Simulation summary

Calculations on Cu3As (space group I-43d) with r2SCAN yield an orientationally averaged coefficient of linear thermal expansion αL at room temperature from fully quasiharmonic r²SCAN calculations of 20.3 ×10⁻⁶ K⁻¹ and a percentage of the positive CTE contribution offset by negative-Grüneisen modes at room temperature (r2SCAN) of 0.00 %.
Calculations on ordered Mg0.5Zn0.5SnO3 (space group R3) with r2SCAN yield an orientationally averaged coefficient of linear thermal expansion αL at room temperature from fully quasiharmonic r²SCAN calculations of 8.3 ×10⁻⁶ K⁻¹ and a percentage of the positive CTE contribution offset by negative-Grüneisen modes at room temperature (r2SCAN) of 0.00 %.